{"compound": "K9V2P4F5", "space_group": "#8", "method": "r²SCAN", "remark": "the magnetic order is undecided", "net magnetic moment μ [Bohr magnetons per atom]": 0.10}
{"compound": "thallium silver iodide TlAg2I3", "space_group": "#115", "method": "r²SCAN+rVV10", "net magnetic moment μ [Bohr magnetons per atom]": 0.00}
{"compound": "La-Pt compound LaPt", "space_group": "#225", "method": "PBE", "net magnetic moment μ [Bohr magnetons per atom]": 0.00}
{"compound": "hafnium nickel sulfide Hf2NiS", "space_group": "#194", "method": "r²SCAN", "net magnetic moment μ [Bohr magnetons per atom]": 0.00}
{"compound": "K2CaAs2O7", "space_group": "#15", "method": "r²SCAN", "net magnetic moment μ [Bohr magnetons per atom]": 0.00}
{"compound": "NaMgF3", "space_group": "P4/mbm", "method": "r²SCAN", "net magnetic moment μ [Bohr magnetons per atom]": 0.00}
{"compound": "rubidium lutetium tungsten oxide RbLuW2O8", "space_group": "#126", "method": "HSE06", "net magnetic moment μ [Bohr magnetons per atom]": 0.00}
{"compound": "ZrNbN3", "space_group": "R-3", "method": "r²SCAN", "net magnetic moment μ [Bohr magnetons per atom]": 0.00}